Calculated properties

tetragonal perovskite CdF3K (gap: HSE06, wavelength: 589, thickness: 500) was studied in r²SCAN with independent particles and HSE06's gap, where absorption reaches 1 per μm (remark: by direct transitions alone, 1.50 eV above the indirect gap), where its photon energy at which absorption reaches 1 per μm equals 6.82 eV.

B2CdIr2 (space group I4/mmm, #139) was studied in r2SCAN, where its density equals 13.87 g/cm³, its cohesive energy equals 5.76 eV/atom and its states at Fermi level equals 0.224 per eV per atom.

Within r²SCAN linear response, AsLiMn (space group P42/mmc, #131) is found to have a Curie-Weiss temperature by linear response of -1316 K.

Within PBEsol, Al2O4Zn spinel is found to have a lowest optical phonon at the zone centre (negative if imaginary) of 188.9 cm⁻¹, a mean lattice thermal conductivity at 300 K of 28.86 W/(m K) and a mean lattice thermal conductivity at 300 K with a single isotope of each element of 29.67 W/(m K). Measurements on it find a thermal conductivity of 27.3 W/(m K) (ceramic, 97.0% dense, xenon flash).